We ran r²SCAN on the (10-12) surface plane of Ir3RuHo2 [#194] and found that its O adsorption energy (r2SCAN) is -1.97 eV, its ΔE_ads(CO) at the r²SCAN level is -3.25 eV and its difference in adsorption energy (O minus CO) at the r2SCAN level is 1.28 eV.
We ran r²SCAN on the (201) surface plane of CoFe2B2 [#127] and found that its O adsorption energy (r2SCAN) is -0.92 eV.